Simulation summary

| Crystal | Space group | Theory | Result |
|---|---|---|---|
| cesium hexachloropalladate(IV) (Cs2PdCl6) | Fm-3m | PBEsol | cell volume V (Z = 4) 1052 Å³; volume per atom 29.22 Å³ |
| Mo1 Ni2 Pt1 | I4/mmm | rev-vdW-DF2 | cell volume V 103.8 Å³; number of atoms in the cell 8 |